[r²SCAN] Ir5Zn2GeB2 [P4/mbm, No. 127]: calculated energy band gap = 0.0 eV